DFT results

r²SCAN run on Cu2IrO5 (space group C2/c) finished: hull distance = 70 meV atom⁻¹, atomization energy per atom = 4.33 eV per atom, total DOS at the Fermi energy = 0.41 per eV per atom, Sommerfeld constant without mass enhancement = 7.84 mJ/(mol K²), D_calc = 8.02 g/cm3, formation energy E_f calculated with spin–orbit coupling (SOC) = -0.708 eV per atom
r²SCAN run on intermetallic Ba₂Au₃In₄Bi (space group P4̄m2) finished: hull distance = 58 meV atom⁻¹, atomization energy per atom = 3.23 eV per atom, total DOS at the Fermi energy = 0.38 per eV per atom, Sommerfeld constant without mass enhancement = 8.9 mJ/(mol K²), D_calc = 9.15 g/cm3, formation energy E_f calculated with spin–orbit coupling (SOC) = -0.606 eV per atom
r2SCAN+rVV10 run on PdSeS (space group P3m1) finished: hull distance = 51 meV atom⁻¹, atomization energy per atom = 3.69 eV per atom, total DOS at the Fermi energy = 0.35 per eV per atom, Sommerfeld constant without mass enhancement = 2.46 mJ/(mol K²), D_calc = 6.49 g/cm3
r²SCAN run on intermetallic Sc₂Fe₂Ga (space group Immm) finished: hull distance = 180 meV atom⁻¹, atomization energy per atom = 4.24 eV per atom, total DOS at the Fermi energy = 0.64 per eV per atom, Sommerfeld constant without mass enhancement = 7.55 mJ/(mol K²), D_calc = 5.39 g/cm3
r²SCAN run on intermetallic YRuCu (space group Cmcm) finished: hull distance = 69 meV atom⁻¹, atomization energy per atom = 4.99 eV per atom, total DOS at the Fermi energy = 0.63 per eV per atom, Sommerfeld constant without mass enhancement = 4.50 mJ/(mol K²), D_calc = 7.96 g/cm3
r²SCAN run on dimagnesium germanide (Mg2Ge) (space group P4/nmm) finished: hull distance = 129 meV atom⁻¹, atomization energy per atom = 2.66 eV per atom, total DOS at the Fermi energy = 0.27 per eV per atom, Sommerfeld constant without mass enhancement = 1.92 mJ/(mol K²), D_calc = 3.30 g/cm3; vs expt.: Mg2Ge (cubic, Fm-3m): density = 3.09 g/cm³
r²SCAN run on intermetallic LaNi₄In (space group F4̄3m) finished: hull distance = 45 meV atom⁻¹, atomization energy per atom = 4.42 eV per atom, total DOS at the Fermi energy = 0.51 per eV per atom, Sommerfeld constant without mass enhancement = 7.20 mJ/(mol K²), D_calc = 8.92 g/cm3
r²SCAN run on rubidium lithium copper fluoride (Rb₃Li₂CuF₉) (space group P3̄m1) finished: hull distance = 27 meV atom⁻¹, atomization energy per atom = 3.68 eV per atom, total DOS at the Fermi energy = 0.68 per eV per atom, Sommerfeld constant without mass enhancement = 24.0 mJ/(mol K²), D_calc = 3.93 g/cm3
r²SCAN run on calcium indium germanide (Ca₄InGe₄) (space group C2/c) finished: hull distance = 5 meV atom⁻¹, atomization energy per atom = 3.61 eV per atom, total DOS at the Fermi energy = 0.24 per eV per atom, Sommerfeld constant without mass enhancement = 5.04 mJ/(mol K²), D_calc = 4.26 g/cm3
r²SCAN run on lanthanum niobium platinum germanide (La₂NbPt₃Ge₄) (space group P4̄m2) finished: hull distance = 49 meV atom⁻¹, atomization energy per atom = 5.63 eV per atom, total DOS at the Fermi energy = 0.36 per eV per atom, Sommerfeld constant without mass enhancement = 8.4 mJ/(mol K²), D_calc = 10.41 g/cm3, formation energy E_f calculated with spin–orbit coupling (SOC) = -0.933 eV per atom
r²SCAN run on Sr5Mg4Ga4 (space group I4/m) finished: hull distance = 43 meV atom⁻¹, atomization energy per atom = 2.41 eV per atom, total DOS at the Fermi energy = 0.67 per eV per atom, Sommerfeld constant without mass enhancement = 20.5 mJ/(mol K²), D_calc = 3.58 g/cm3
r²SCAN run on intermetallic CaY₂Au₃In₃ (space group Amm2) finished: hull distance = 7 meV atom⁻¹, atomization energy per atom = 3.91 eV per atom, total DOS at the Fermi energy = 0.46 per eV per atom, Sommerfeld constant without mass enhancement = 9.72 mJ/(mol K²), D_calc = 9.25 g/cm3, formation energy E_f calculated with spin–orbit coupling (SOC) = -0.850 eV per atom
r2SCAN+U run on barium lanthanum titanium oxide (Ba₄LaTi₅O₁₅) (space group C2/m) finished: hull distance = 0.0 meV atom⁻¹, total DOS at the Fermi energy = 0.14 per eV per atom, Sommerfeld constant without mass enhancement = 8.2 mJ/(mol K²), D_calc = 6.13 g/cm3
r²SCAN run on intermetallic Mg₂Au₅ (space group C2/c) finished: hull distance = 34 meV atom⁻¹, atomization energy per atom = 3.34 eV per atom, total DOS at the Fermi energy = 0.26 per eV per atom, Sommerfeld constant without mass enhancement = 4.27 mJ/(mol K²), D_calc = 14.06 g/cm3, formation energy E_f calculated with spin–orbit coupling (SOC) = -0.409 eV per atom
r²SCAN run on intermetallic Y₂Mg₃Ga₄ (space group Cmce) finished: hull distance = 113 meV atom⁻¹, atomization energy per atom = 3.15 eV per atom, total DOS at the Fermi energy = 0.43 per eV per atom, Sommerfeld constant without mass enhancement = 9.09 mJ/(mol K²), D_calc = 4.68 g/cm3
r²SCAN run on intermetallic YAu₄Zn₂ (space group I4/mmm) finished: hull distance = 0.0 meV atom⁻¹, atomization energy per atom = 3.51 eV per atom, total DOS at the Fermi energy = 0.41 per eV per atom, Sommerfeld constant without mass enhancement = 6.72 mJ/(mol K²), D_calc = 13.23 g/cm3, formation energy E_f calculated with spin–orbit coupling (SOC) = -0.565 eV per atom